Crystal, Space group, Theory, Result
BaAs, P6̄2m, r2SCAN, volume of the unit cell (Z = 6) 436.4 Å³
CaPtP, Pmc21, r2SCAN, volume of the unit cell 236.8 Å³; number of atoms in the cell 12; volume per atom 19.73 Å³
Ca₆Ni₁₆Si₇, R3m, r2SCAN, "volume of the unit cell (hexagonal axes, Z = 3) 1243 Å³"
In₃GaNAs₃, P3m1, PBEsol, volume of the unit cell 186.7 Å³; number of atoms in the cell 8
LaCuOSe (lanthanum copper oxyselenide), P4/nmm, PBEsol, volume of the unit cell 139.4 Å³; number of formula units Z 2; volume per atom 17.43 Å³
Y₄Po₃Te, Pm3̄m, HSE06, volume of the unit cell 246.0 Å³; number of atoms in the cell 8; volume per atom 30.75 Å³
InAl₂P₂N, P3m1, OFR2, volume of the unit cell (Z = 1) 111.2 Å³
LaMo2B2N, I4/mmm, PBEsol, volume of the unit cell (12 atoms) 159.5 Å³
Bi₂PdIrO₈, P2/m, r2SCAN, volume of the unit cell 157.7 Å³; number of formula units Z 1; volume per atom 13.14 Å³
LiBa₂RuO₆, Fm3̄m, SevenNet-0 (machine-learned potential), volume of the unit cell (40 atoms) 542.9 Å³
PbZn₄Se₅, I4̄m2, PBEsol, volume of the unit cell (20 atoms) 498.7 Å³
TiPd₃Al₂, P3̄m1, PBEsol, volume of the unit cell 87.14 Å³; number of formula units Z 1